Task: estimate the r2SCAN+rVV10 result for TaOI2 in C2/m.
Answer: rms vibrational amplitude of Ta in the a direction at 298 K 0.099 Å, RMS atomic displacement (Ta, b axis, 298 K) 0.059 Å, square root of the c-axis mean-square displacement (MSD) of Ta at 298 K 0.083 Å, rms vibrational amplitude of O in the a direction at 298 K 0.123 Å, RMS atomic displacement (O, b axis, 298 K) 0.061 Å and square root of the c-axis mean-square displacement (MSD) of O at 298 K 0.106 Å

Q: What does r²SCAN give for NdAuGe in P63mc?
A: The square root of the c-axis mean-square displacement (MSD) of Nd at 298 K is 0.085 Å, the 298 K rms displacement ⟨u_⊥c²⟩^(1/2) of neodymium atoms is 0.093 Å, the square root of the c-axis mean-square displacement (MSD) of Au at 298 K is 0.119 Å, the 298 K rms displacement ⟨u_⊥c²⟩^(1/2) of gold atoms is 0.084 Å, the square root of the c-axis mean-square displacement (MSD) of Ge at 298 K is 0.120 Å and the 298 K rms displacement ⟨u_⊥c²⟩^(1/2) of germanium atoms is 0.078 Å.